DFT results

formula & symmetry & case & functional & result \\
\hline
Sn2P2S6 & Pc & - & r2SCAN+rVV10 & calculated least direct gap 2.27 eV \\
V4AlInC2 & P-6m2 & 1 + 1 superlattice & DFT (r2SCAN) & density of states within about 0.4 eV of the Fermi level 0.606 states/eV per atom \\
FHLi & Fmmm & - & r2SCAN+rVV10 & calculated band gap 7.9 eV \\
NbZr2SiC4 & P3m1 & - & DFT (PBEsol) & volume 14 Å³ per atom \\
FeRuV14 & P4/mmm & - & DFT (r2SCAN) & mean Bader charge (V) 0.22 e; mean Bader charge (Fe) -1.22 e; mean Bader charge (Ru) -1.83 e \\
Pm-3m ThRh3(111) on P42/mnm MoO2(101) & - & - & r2SCAN+rVV10 & work of separation 2.71 J/m²; shortest distance across 2.06 Å \\
GaO4V2 & I41/amd & - & hybrid DFT (HSE06) & mean altermagnetic splitting in HSE06 0.196 eV \\
Sc2HfFe & Cmcm & - & DFT (r2SCAN) & sizes of spin moments (with spin-orbit coupling, Hf) 0.23 μB; sizes of spin moments (with spin-orbit coupling, Fe) 1.85 μB \\
Ag2BaF8Ge & P2/m & - & r2SCAN shifted to the HSE06 gap & refractive index at 589 nm (at 26° from c) 1.55; refractive index at 589 nm (along b) 1.56; refractive index at 589 nm (at 34° from a) 1.57 \\
Zr4C2SbTe & P-6m2 & - & DFT (r2SCAN) & bulk modulus 144 GPa \\
ordered Mg2.5Zn2.5Pd & Immm & - & DFT (r2SCAN) & plasma frequency 5.87 eV; rms Fermi velocity 9.31 ×10⁵ m/s; resistivity times mean free path 14.0 ×10⁻¹⁶ Ω m²; lowest plasma frequency 5.25 eV; highest plasma frequency 6.73 eV; resistivity times mean free path along best axis 11.0 ×10⁻¹⁶ Ω m² \\
BaK2Mo2O8 & R-3m & electrons as charge carriers & r2SCAN with spin–orbit coupling & highest power factor over relaxation time (300 K) 12 ×10¹⁰ W/(m K² s); highest power factor over relaxation time (600 K) 14 ×10¹⁰ W/(m K² s); highest power factor over relaxation time (900 K) 14 ×10¹⁰ W/(m K² s) \\
CrLi2O3 & C2/m & - & r2SCAN+U & density 3.77 g/cm³; energy above competing phases 19 meV/atom \\
ZrTi3Mn2 & P4/mmm & - & DFT (r2SCAN) & interband ε2 (0.5 eV) 91; interband ε2 (0.75 eV) 51; interband ε2 (1 eV) 40; interband ε2 (1.25 eV) 32; interband ε2 (1.5 eV) 30; interband ε2 (2 eV) 23 \\
scheelite-type strontium molybdate & - & - & G0W0 from r2SCAN & electrons' onset of fast impact ionisation by G0W0 9.89 eV; calculated band gap by G0W0, as the ionisation rates use it 6.18 eV; holes' onset of fast impact ionisation by G0W0 13.8 eV; lifetime of electrons 15 eV above the conduction bottom by G0W0 1.36 fs \\
CrF3 (chromium(III) fluoride) & R-3c & neutral F vacancy defect (Vac_F), fluorine chemical potential at its upper limit & r2SCAN+U & formation energy 5.5 eV \\